Simulation summary

We ran r²SCAN+U on Co3V2O8 (space group Cmc21) and found that its spin splitting between the valence band edges is 0.08 eV and its spin splitting between the conduction band edges is 0.07 eV.
When PuTiO₃Cl (space group C2/m, #12) is calculated with r²SCAN+U, the spin splitting between the valence band edges is 2.63 eV and the spin splitting between the conduction band edges is 0.08 eV.
When YCrS3 (space group Pnma) is calculated with r²SCAN, the spin splitting between the valence band edges is 0.02 eV and the spin splitting between the conduction band edges is 0.86 eV.
When C₁₉H₁₄ClCuN₃O (space group P1̄, #2) is calculated with r²SCAN+rVV10, the spin splitting between the valence band edges is 0.05 eV and the spin splitting between the conduction band edges is 0.22 eV.